Simulation summary

| formula | space group | case | measured | method | remark | result |
|---|---|---|---|---|---|---|
| Fe | Fm-3m, No. 225 | +3.6% shear deformation between [001] and [110] | unstrained Fe (γ (fcc)): ordered moment 0.7 μB (for Fe, precipitates in fcc copper, 1.5-4.6 K, neutron diffraction) | DFT (PBEsol) | - | electronic density of states near the Fermi level (within about 0.2 eV) 1.594 states/eV per atom; average v_F 3.828 10⁵ m/s; near-E_F spin polarization -8.20 %; largest single-site spin moment (m_max) 0.494 μ_B; E(ε) − E(0) 11.25 meV atom⁻¹; τ 9.649 GPa |
| Ga2Ag8Cu | C2/m, No. 12 | - | - | r2SCAN meta-GGA | - | 450 nm reflectance 69 %; 550 nm reflectance 73 %; 633 nm reflectance 79 %; 650 nm reflectance 80 % |
| GaIn3Sb4 | P-43m, No. 215 | temp. 600 K | - | r²SCAN+rVV10 | - | median mean free path of heat carriers 76 nm; median v_g (heat carriers) 1.9 km/s; median heat-carrier lifetime 42 ps |
| CrSn3Se6 | R3 | (10-11) surface, ending in Sn over Se | - | r²SCAN+rVV10 | - | workfunction 4.88 eV |
| SrCaO2H2Br2 | P3m1, No. 156 | - | - | r²SCAN+SOC | - | valence-band spin splitting 0.00 meV; spin splitting Δ_CB 0.00 meV |
| Al4PtNiCo2 | Pmm2, No. 25 | - | - | MACE-MPA-0 (machine-learned potential) | - | bulk modulus B_0 185 GPa |
| RbLiCoCl4 | P21/m | - | - | r²SCAN+U+rVV10 | - | V_zz at the Rb nucleus -1.37 ×10²¹ V/m²; η of the EFG at Rb 0.75; magnitude of C_Q(Rb) 4.41 MHz; Rb NQR frequency ν_NQR (highest line) 2.40 MHz; V_zz at the Li nucleus 0.016 ×10²¹ V/m²; η of the EFG at Li 0.86 |
| amorphous Al21.8Y15.8Zr2O60.4 | - | - | - | r²SCAN+rVV10 | a learned potential made the glass | mass density ρ_m 4.20 g/cm3 |
| CuCrF6 | P-1 | - | - | r²SCAN+U | - | magnitude of C_Q(Cr) 30.0 MHz; Cr NQR frequency ν_NQR (highest line) 15.3 MHz |
| Ba3SrPd2O6 | C2 | - | - | MACE-MPA-0 (machine-learned potential) | - | wavenumber of the lowest-lying optical phonon at the Brillouin zone centre (negative if imaginary) 37.75 cm-1 |
| AlGaSe3 | Cc, No. 9 | electrons as charge carriers | - | HSE06+SOC | - | highest power factor normalised by the relaxation time at room temperature 7.1 ×10¹⁰ W/(m K² s); highest power factor normalised by the relaxation time at 600 K 22 ×10¹⁰ W/(m K² s); highest power factor normalised by the relaxation time at 900 K 39 ×10¹⁰ W/(m K² s) |
| SnAg2Mg8 | Imm2, No. 44 | - | - | r2SCAN meta-GGA | - | average Bader volume of Mg 9.1 Å³; average Bader volume of Ag 52.8 Å³; average Bader volume of Sn 54.6 Å³ |
| Sn3Te2I2 | C2/m, No. 12 | - | - | HSE06 hybrid DFT | - | theoretical band-gap energy 0.96 eV |
| CuLaOTe | P4/nmm, No. 129 | - | band gap 2.3 eV (ZrCuSiAs type) | HSE06+D3 | - | theoretical min. direct gap 2.11 eV |
| Al6Cu5Rh | Cmmm, No. 65 | - | - | r2SCAN meta-GGA | - | 450 nm reflectance 63 %; 550 nm reflectance 63 %; 633 nm reflectance 62 %; 650 nm reflectance 61 % |
| Ru3TbB2 | P6/mmm, No. 191 | - | - | r2SCAN meta-GGA | - | V_zz at the Ru nucleus -6.70 ×10²¹ V/m²; η of the EFG at Ru 0.81; magnitude of C_Q(Ru) 74.5 MHz; Ru NQR frequency ν_NQR (highest line) 20.3 MHz; V_zz at the B nucleus -0.16 ×10²¹ V/m²; η of the EFG at B 0.00 |
| PuURb2O6 | Fm-3m, No. 225 | - | - | r²SCAN shifted to the HSE06 gap | - | direct absorption edge (α = 10 μm⁻¹) 3.82 eV; α_dir(589 nm) 0.00 per μm; photovoltaic efficiency limit of a 0.5 μm film from direct optical transitions 1.7 % |
| MgI2O6 | P21, No. 4 | - | - | r2SCAN meta-GGA | - | Bader partial charge averaged over Mg sites 1.78 e; Bader partial charge averaged over I sites 2.74 e; Bader partial charge averaged over O sites -1.21 e |
| GeSbS | Pnna | electrons | - | HSE06+SOC | - | Seebeck coefficient at 900 K and a carrier concentration of 1e+18 cm⁻³ -687 μV K⁻¹; Seebeck coefficient at 900 K and a carrier concentration of 1e+19 cm⁻³ -489 μV K⁻¹; Seebeck coefficient at 900 K and a carrier concentration of 1e+20 cm⁻³ -293 μV K⁻¹; Seebeck coefficient at 900 K and a carrier concentration of 1e+21 cm⁻³ -111 μV K⁻¹ |
| Sc7PdBr12 | R-3, No. 148 | - | - | r²SCAN+rVV10 | - | volume 26.4 A^3/atom |
| AgBi | P21/m | - | - | r²SCAN+rVV10 | - | ε″ (interband, 3 eV) 12; ε″ (interband, 5 eV) 4.8 |
| La2IrPdC | P4/mmm | - | - | r2SCAN meta-GGA | - | Bader partial charge averaged over La sites 1.60 e; Bader partial charge averaged over Ir sites -0.66 e; Bader partial charge averaged over Pd sites -1.22 e; Bader partial charge averaged over C sites -1.32 e |
| ThSrK2S4 | P2/m, No. 10 | - | - | r²SCAN+rVV10 | - | electron band mass 0.84 m₀ |
| Ru2ScY2 | Immm, No. 71 | - | - | r2SCAN meta-GGA | - | stiffness matrix element C44 26.0 GPa; stiffness matrix element C55 44.9 GPa; stiffness matrix element C66 22.3 GPa |
| Cr2P4O13 | P21/c | at 600 K | - | r²SCAN+U | - | percentage ratio of third-order to harmonic forces under classical thermal sampling 18; percentage contribution of four-phonon processes to the scattering of heat-carrying phonons 31; percentage contribution of tunneling to thermal conductivity 51 |
| InSe | - | freestanding sheet, +1.6% uniaxial strain along the shortest lattice vector | - | PET-OMAD-S+D3(BJ) (machine-learned potential) | - | E(ε) − E(0) 1.164 meV atom⁻¹; uniaxial stress (tension positive) 0.697 N/m |
| CsPbBF4Br2 | P-4m2, No. 115 | - | - | r²SCAN+rVV10 | - | B–F nearest-neighbor distance 1.40 Å; Pb–F nearest-neighbor distance 2.77 Å; Pb–Br nearest-neighbor distance 2.95 Å; Cs–F nearest-neighbor distance 3.37 Å |
| Y2MgO4 | Cmce, No. 64 | - | - | HSE06 hybrid DFT | doubtful | orientationally averaged effective hole mass (harmonic average) 1.742 m₀ |
| CuAgCo2 | R3m, No. 160 | - | - | EAM (force field) | - | volume 13.1 A^3/atom |
| amorphous Ta0.7Sc0.3O1.6N0.4 on 4H-SiC | - | - | - | r²SCAN with hybrid band edges | a learned potential made the glass | valence-edge offset (barrier for holes from 4H-SiC into Ta0.7Sc0.3O1.6N0.4) 1.39 eV |
| InAs(110) grown on CuInTe2(110) | - | - | - | HSE06 hybrid DFT | - | band offset VBM(InAs) − VBM(CuInTe2) -0.31 eV |
| Co3In on amorphous HfSiO4 | - | - | - | r2SCAN meta-GGA | a learned potential made the glass | separated-electrode WF 4.235 eV; unrelaxed W_sep 0.391 J/m2 |